DFT results

r2SCAN with spin–orbit coupling gives n-type conduction in MgIn2SnO6 in R3 a thermopower at room temperature for a doping level of 1e+18 cm⁻³ of -316 μV/K, a thermopower at room temperature for a doping level of 1e+19 cm⁻³ of -138 μV/K and a thermopower at room temperature for a doping level of 1e+20 cm⁻³ of -37 μV/K.

HSE06 with spin–orbit coupling gives hole-type charge carriers in HgCdS2 in P3m1 a thermopower at room temperature for a doping level of 1e+18 cm⁻³ of 549 μV/K, a thermopower at room temperature for a doping level of 1e+19 cm⁻³ of 352 μV/K, a thermopower at room temperature for a doping level of 1e+20 cm⁻³ of 165 μV/K and a thermopower at room temperature for a doping level of 1e+21 cm⁻³ of 57 μV/K.

r2SCAN with spin–orbit coupling predicts that hole-type charge carriers in Ag2CuAsO4 in P1 (remark: The undoped crystal's own electrons and holes change the coefficient by 10 μV/K or more up to 10¹⁸ per cm³ at 300 K, up to 10²⁰ at 600 K and up to 10²¹ at 900 K, and the second set's often at heavier doping and lower temperature too. Those values, of which some even have their sign reversed, hang on the gap, and on giving electrons and holes the same relaxation time. r2SCAN usually makes a gap too narrow. HSE06 gives these bands a gap of 1.07 eV) has a thermopower at room temperature for a doping level of 1e+18 cm⁻³ of 396 μV/K, a thermopower at room temperature for a doping level of 1e+19 cm⁻³ of 485 μV/K, a thermopower at room temperature for a doping level of 1e+20 cm⁻³ of 295 μV/K and a thermopower at room temperature for a doping level of 1e+21 cm⁻³ of 122 μV/K.

HSE06 with spin–orbit coupling predicts that n-type conduction in As2Se3 in P-1 has a thermopower at room temperature for a doping level of 1e+18 cm⁻³ of -506 μV/K, a thermopower at room temperature for a doping level of 1e+19 cm⁻³ of -310 μV/K, a thermopower at room temperature for a doping level of 1e+20 cm⁻³ of -130 μV/K and a thermopower at room temperature for a doping level of 1e+21 cm⁻³ of -22 μV/K.

r2SCAN with spin–orbit coupling predicts that n-type conduction in Li3Sc(BO3)2 in P21/c has a thermopower at room temperature for a doping level of 1e+18 cm⁻³ of -643 μV/K, a thermopower at room temperature for a doping level of 1e+19 cm⁻³ of -445 μV/K, a thermopower at room temperature for a doping level of 1e+20 cm⁻³ of -257 μV/K and a thermopower at room temperature for a doping level of 1e+21 cm⁻³ of -101 μV/K.

HSE06 with spin–orbit coupling predicts that n-type conduction in Ti2InC in P63/mmc has a thermopower at room temperature for a doping level of 1e+21 cm⁻³ of 7 μV/K.

HSE06 with spin–orbit coupling gives hole-type charge carriers in Ag4SiO4 in P42/n a thermopower at room temperature for a doping level of 1e+18 cm⁻³ of 577 μV/K, a thermopower at room temperature for a doping level of 1e+19 cm⁻³ of 380 μV/K, a thermopower at room temperature for a doping level of 1e+20 cm⁻³ of 191 μV/K and a thermopower at room temperature for a doping level of 1e+21 cm⁻³ of 59 μV/K.

HSE06 with spin–orbit coupling gives electrons in Ba2BiNbO6 in R-3 a thermopower at room temperature for a doping level of 1e+18 cm⁻³ of -503 μV/K, a thermopower at room temperature for a doping level of 1e+19 cm⁻³ of -307 μV/K, a thermopower at room temperature for a doping level of 1e+20 cm⁻³ of -134 μV/K and a thermopower at room temperature for a doping level of 1e+21 cm⁻³ of -45 μV/K.